Formula; Symmetry; Functional; Heat capacity at constant pressure at 300 K by a learned potential [J/(mol K)]; lab value
tetragonal CaRu2P2; No. 139; PET-OMAD, quasi-harmonic to first order, at constant pressure, on a structure that the potential relaxed and DFT didn't; 112.5; -
cubic Hf2NbZn; No. 225; a learned potential, quasi-harmonic to first order, at constant pressure, on a structure that the potential relaxed and DFT didn't; 98.0; -
cubic Sc4MgRh6Ge6; No. 229; PET-OMAD, quasi-harmonic to first order, at constant pressure, on a structure that the potential relaxed and DFT didn't; 405; -
hexagonal lanthanum phosphate (LaPO4); No. 180; PET-MAD, quasi-harmonic to first order, at constant pressure (on a structure that the potential relaxed and DFT didn't); 105.0; LaPO4 (P21/c): heat capacity = 101.55 J/(mol K) (298 K)
cubic NaHgSb; No. 216; PET-OMAD, quasi-harmonic to first order, at constant pressure (on a structure that the potential relaxed and DFT didn't); 76.2; -
orthorhombic CuNi3O4; No. 65; PET-OMat, quasi-harmonic to first order, at constant pressure (on a structure that the potential relaxed and DFT didn't); 171.2; -
orthorhombic KNaTe; No. 62; a learned potential, quasi-harmonic to first order, at constant pressure, on a structure that the potential relaxed and DFT didn't; 75.6; -
Cs4Sb2S5; C2; a learned potential, quasi-harmonic to first order, at constant pressure, on a structure that the potential relaxed and DFT didn't; 268; -
hexagonal Zr2PN; No. 194; PET-MAD, quasi-harmonic to first order, at constant pressure (on a structure that the potential relaxed and DFT didn't); 87.2; -
MnB2O4; I-4; PET-OMat, quasi-harmonic to first order, at constant pressure, on a structure that the potential relaxed and DFT didn't; 101.5; -
hexagonal LiCaAu; No. 189; PET-OMAD, quasi-harmonic to first order, at constant pressure, on a structure that the potential relaxed and DFT didn't; 72.6; -
M′-type samarium tantalate (SmTaO4); -; a learned potential, quasi-harmonic to first order, at constant pressure, on a structure that the potential relaxed and DFT didn't; 115.8; -
antiperovskite Ni3InN; -; PET-OMAD, quasi-harmonic to first order, at constant pressure (on a structure that the potential relaxed and DFT didn't); 111.5; -
cubic LiZr2S4; No. 227; a learned potential, quasi-harmonic to first order, at constant pressure, on a structure that the potential relaxed and DFT didn't; 156.1; -
monoclinic Li2NiMnO4; No. 10; a learned potential, quasi-harmonic to first order, at constant pressure, on a structure that the potential relaxed and DFT didn't; 153.6; -
tetragonal CaCu2Si2; No. 139; PET-OMAD, quasi-harmonic to first order, at constant pressure (on a structure that the potential relaxed and DFT didn't); 116.0; -
monoclinic Zn2V3IO12; No. 4; a learned potential, quasi-harmonic to first order, at constant pressure, on a structure that the potential relaxed and DFT didn't; 337; -
rhombohedral NaIn5Se5S3; No. 160; a learned potential, quasi-harmonic to first order, at constant pressure, on a structure that the potential relaxed and DFT didn't; 332; -
tetragonal zinc germanium arsenide (ZnGeAs2); No. 122; a learned potential, quasi-harmonic to first order, at constant pressure, on a structure that the potential relaxed and DFT didn't; 93.2; -
Pd3Tl2Se2; R-3m; PET-OMAD, quasi-harmonic to first order, at constant pressure (on a structure that the potential relaxed and DFT didn't); 177.1; -
tetragonal Mg2Pd5ZnB2; No. 127; a learned potential, quasi-harmonic to first order, at constant pressure, on a structure that the potential relaxed and DFT didn't; 229; -
tetragonal LaRu4Ir4Ga8; No. 139; a learned potential, quasi-harmonic to first order, at constant pressure, on a structure that the potential relaxed and DFT didn't; 410; -
zinc-blende magnesium selenide (MgSe); -; a learned potential, quasi-harmonic to first order, at constant pressure, on a structure that the potential relaxed and DFT didn't; 45.8; MgSe (rock salt, Fm-3m): heat capacity = 47.98 J/(mol K) (298 K)
SrNi2As2; I4/mmm; a learned potential, quasi-harmonic to first order, at constant pressure, on a structure that the potential relaxed and DFT didn't; 123.0; -